Ba2ZnAs2 in #72; DFT-HSE06; magnetic moment 0.00 μB per formula unit